First-principles data

At the r2SCAN+rVV10 level, rhombohedral cesium triiodogermanate shows a centroid of the occupied I 5p PDOS (E_VBM = 0) of -2.61 eV.

At the r2SCAN+rVV10 level, Cu2BaP2Se6 [#2] shows a centroid of the occupied Se 4p PDOS (E_VBM = 0) of -2.84 eV.

According to r2SCAN+U, Cs3UCl6 [P21/c] has a centroid of the occupied Cl 3p PDOS (E_VBM = 0) of -3.98 eV.

According to r²SCAN, Zn3Ga2Cr12Se24 [I-4m2] has a centroid of the occupied Cr 3d PDOS (E_VBM = 0) of -2.20 eV, a number of electrons in occupied 4p states per Se atom of 4.7 and a centroid of the occupied Se 4p PDOS (E_VBM = 0) of -2.92 eV.